r2SCAN+rVV10 predicts that NHF₆ [P3m1] has a conventional cell volume (Z = 1) of 99.92 Å³.

r²SCAN gives Ca₆Se₃O₂ [C2/m] a conventional cell volume of 499.5 Å³, a number of atoms in the cell of 22 and a volume per atom of 22.70 Å³.

GGA-PBEsol predicts that CoPt5Cu4 [P4/mmm] has a conventional cell volume (Z = 1) of 132.0 Å³.

r²SCAN predicts that Ni₂PtCu₂Al₅ intermetallic [P4/mmm] has a conventional cell volume of 127.3 Å³, a number of atoms in the cell of 10 and a volume per atom of 12.73 Å³.

GFN1-xTB (tight binding) predicts that ZB InAs has a conventional cell volume of 225.3 Å³, a number of formula units Z of 4 and a volume per atom of 28.16 Å³.

r²SCAN predicts that BaBiAs [P21/m] has a conventional cell volume (6 atoms) of 204.8 Å³ and a volume per atom of 34.14 Å³.

GGA-PBE gives Ta₆AlSn intermetallic [Pm3̄] a conventional cell volume of 146.1 Å³ and a number of formula units Z of 1.

r²SCAN predicts that CrCuAl intermetallic [P4/nmm] has a conventional cell volume (6 atoms) of 76.62 Å³.

r²SCAN predicts that the barium cobalt iron oxide Ba₄CoFe₃O₁₁ [P4/mmm] has a conventional cell volume of 249.7 Å³ and a number of formula units Z of 1.

SevenNet-l3i5 (machine-learned potential) gives Pb2SnTiO6 [Fm-3m] a conventional cell volume of 532.4 Å³ and a number of atoms in the cell of 40.

HSE gives La₃ONSe₂ [C2/m] a conventional cell volume (Z = 4) of 680.7 Å³ and a volume per atom of 24.31 Å³.

GGA-PBE gives B₄Sb₃P [P4̄3m] a conventional cell volume (8 atoms) of 131.6 Å³.

GGA-PBE predicts that the samarium manganese phosphide SmMnP [Cmcm] has a conventional cell volume of 461.8 Å³ and a number of atoms in the cell of 24.

r²SCAN predicts that the scandium indium gallium oxide Sc₂InGaO₆ [R3] has a conventional cell volume (hexagonal axes, 30 atoms) of 345.7 Å³ and a volume per atom of 11.52 Å³.

GGA-PBE gives ZrSiSe [P4/nmm] a conventional cell volume (6 atoms) of 113.4 Å³.

LDA predicts that B2PN [Amm2] has a conventional cell volume of 94.09 Å³, a number of formula units Z of 2 and a volume per atom of 11.76 Å³.

GGA-PBEsol predicts that the strontium copper selenide SrCu₂Se₂ [I4/mmm] (remark: doubtful) has a conventional cell volume of 194.6 Å³ and a number of atoms in the cell of 10.

r²SCAN gives In5P3Sb2 [R3m] a conventional cell volume (hexagonal axes) of 880.7 Å³ and a number of atoms in the cell of 30.

MACE-MPA-0 (machine-learned potential) predicts that the strontium cadmium copper oxide SrCdCu₄O₆ [Pmm2] has a conventional cell volume (12 atoms) of 157.5 Å³.

r2SCAN+rVV10 gives CaC2 [I4/mmm] a conventional cell volume of 94.08 Å³ and a number of formula units Z of 2.

r²SCAN gives diamond-cubic Ge [Fd-3m] a conventional cell volume (8 atoms) of 183.1 Å³ and a volume per atom of 22.88 Å³.

rVV10 gives HBiSe₂O₆ [Cc] a conventional cell volume of 600.9 Å³ and a number of atoms in the cell of 40.

r2SCANh predicts that beta-TeO₃ has a conventional cell volume (hexagonal axes) of 272.9 Å³, a number of atoms in the cell of 24 and a volume per atom of 11.37 Å³.

r²SCAN predicts that the zirconium nickel arsenide Zr₂NiAs [Amm2] has a conventional cell volume of 141.0 Å³ and a number of formula units Z of 2.